| Formula | Symmetry | Theory | Result |
|---|---|---|---|
| B2 GaCo | - | LDA | cell volume V (Z = 1) 22.40 Å³ |
| barium cobalt oxide (BaCoO2) | P3_121 | MACE-MPA-0 (machine-learned potential) | cell volume V (12 atoms) 209.1 Å³; volume per atom 17.43 Å³ |